First-principles data

Within r2SCAN, CuGaSeS (Cc) is found to have a square root of the per-axis mean-square displacement (MSD) of Cu at 0 K of 0.052 angstrom, a square root of the per-axis mean-square displacement (MSD) of Ga at 0 K of 0.043 angstrom, a square root of the per-axis mean-square displacement (MSD) of Se at 0 K of 0.041 angstrom and a square root of the per-axis mean-square displacement (MSD) of S at 0 K of 0.049 angstrom.
Within r2SCAN, TiCr2AlC2 (P63/mmc) is found to have a square root of the per-axis mean-square displacement (MSD) of Ti at 0 K of 0.035 angstrom, a square root of the per-axis mean-square displacement (MSD) of Cr at 0 K of 0.037 angstrom, a square root of the per-axis mean-square displacement (MSD) of Al at 0 K of 0.051 angstrom and a square root of the per-axis mean-square displacement (MSD) of C at 0 K of 0.050 angstrom.
Within r2SCAN+rVV10, PtSeS (P21/m) is found to have a square root of the per-axis mean-square displacement (MSD) of Pt at 0 K of 0.029 angstrom, a square root of the per-axis mean-square displacement (MSD) of Se at 0 K of 0.038 angstrom and a square root of the per-axis mean-square displacement (MSD) of S at 0 K of 0.046 angstrom.